| Formula | Space group | Method | Remark | Result |
|---|---|---|---|---|
| Sc4PtNi2Au | No. 166 | PET-OMat-S (machine-learned potential) | - | volume of the unit cell (hexagonal axes, 24 atoms) 419.1 Å³; volume per atom 17.46 Å³ |
| MgPt8 | I4/mmm | MACE-MPA-0 (machine-learned potential) | - | volume of the unit cell (18 atoms) 279.6 Å³ |
| Ba2CaTi3O9 | Cmm2 | rigid-ion Morse (force field) | doubtful | volume of the unit cell 370.6 Å³; number of atoms in the cell 30; volume per atom 12.35 Å³ |
| BaMnO3 | Pm-3m | HSE06 | - | volume of the unit cell 58.60 Å³; number of formula units Z 1 |
| NbSTe | No. 187 | optB86b-vdW | - | volume of the unit cell 134.9 Å³; number of formula units Z 2; volume per atom 22.48 Å³ |
| Ba8Mn3N8 | No. 12 | r2SCAN | - | volume of the unit cell (Z = 2) 857.3 Å³ |
| SnTe2 (tin ditelluride) | No. 166 | rev-vdW-DF2 | doubtful: it relaxed to a cell whose proportions differ from the given one's by over 8% | volume of the unit cell (hexagonal axes, Z = 9) 848.4 Å³ |
| Ti3N2 | No. 167 | PET-OMat-S (machine-learned potential) | - | volume of the unit cell (hexagonal axes) 338.2 Å³; number of atoms in the cell 30 |